DFT results

We ran r²SCAN+rVV10 on the cobalt nickel silicide CoNi3Si8 in P4/mmm (partner: SrTiO3(001)) and found that its work of adhesion to SrTiO3(001) by r2SCAN+rVV10 is 2.12 J/m².